First-principles data

With GW (G₀W₀@PBEsol), we obtain for Sr2Ti3O8 (C2/m) a computed band gap of 4.92 eV.
With DFT-LDA, we obtain for the monoclinic Nb$_{2}$Te$_{3}$(100) surface (C2/m) (18.6 Å thick layer) a density of states within about 0.2 eV of the Fermi level of 0.575 states/eV per atom.
With r²SCAN+rVV10, we obtain for Pd(111)/IrO$_{2}$(110) (rutile type) a work of separation of 2.24 J/m², a work of adhesion (at most twice the metal's surface energy) of 2.24 J/m², a contact angle of 79 degrees and a spacing of 1.62 Å.
Calculations on SnPtS2Te2 (P2/m) (-3.6% uniaxial strain along [100]) with rVV10 (remark: doubtful: it relaxed to a cell whose proportions differ from the given one's by over 8%) yield a volume of 25.5 Å³ per atom.
With AM05, we obtain for BaZnF4 (Cmc21) an elastic constant C33 of 77.4 GPa, an elastic constant C44 of 16.2 GPa and an elastic constant C66 of 26.7 GPa.
Calculations on orthorhombic ZnFe$_{2}$ (Cmcm) with r2SCAN meta-GGA yield a log moment slope with log volume of 0.72 and a hydrostatic bulk modulus of 146 GPa.
With r²SCAN+rVV10, we obtain for cubic PuPa$_{3}$Cs$_{4}$S$_{12}$ (Im$\bar{3}$m) a largest spin moment within a sphere of 3.56 μB.
With r²SCAN with hybrid band edges, we obtain for a-B$_{0.7}$In$_{0.3}$O$_{1.5}$ on top of GaN (remark: a learned potential made the glass; this method failed a lab check: barrier for electrons) an electron barrier of 1.15 eV.